| crystal | space group | functional | conventional cell volume (Z = 4) [Å³] |
|---|---|---|---|
| K$_{2}$GeF$_{6}$ | Fm$\bar{3}$m | PBEsol | 550.3 |